formula	space group	system	functional	result
Cu1 S1 Se2 Sn1 Y1	Cmcm	-	DFT-r2SCAN	number of 4d electrons per yttrium atom in filled states 1.9; number of 3d electrons per copper atom in filled states 9.7; occupied Cu 3d band centre relative to the VBM -2.04 eV; number of 5s electrons per tin atom in filled states 1.9; occupied Sn 5s band centre relative to the VBM -5.94 eV; number of 5p electrons per tin atom in filled states 1.5
C1 Pd2 Y6	P2₁/c	-	DFT-r2SCAN	calculated band gap 0.00 eV
ZnS2O6F2	P-3	-	r2SCAN+rVV10	number of 3d electrons per zinc atom in filled states 10; occupied Zn 3d band centre relative to the VBM -3.51 eV; number of 3p electrons per sulfur atom in filled states 1.2; occupied S 3p band centre relative to the VBM -6.31 eV; number of 2p electrons per oxygen atom in filled states 4.9; occupied O 2p band centre relative to the VBM -2.98 eV
Al1 Ga2 Ge5 Ti4	I-4m2	-	DFT-r2SCAN	stiffness coefficient c11 221 GPa; stiffness coefficient c12 100 GPa; stiffness coefficient c13 60.1 GPa; stiffness coefficient c33 187 GPa; stiffness coefficient c44 89.0 GPa; stiffness coefficient c66 124 GPa
B11 Ta8	Imm2	-	DFT-r2SCAN	compression modulus 303 GPa
Fr1 O2 Y1	P6₃/mmc	-	DFT (LDA)	calculated direct gap Eg,dir 2.888 eV
C1 Ge3 Si6 Sn2	C2	(001)-plane biaxial strain: -1.6%	HISS	V/N 19.8 Å³ per atom
PbBiO2Cl	Cmcm	(110) surface, 20.4 Å film	DFT-r2SCAN	surface electron affinity 2.92 eV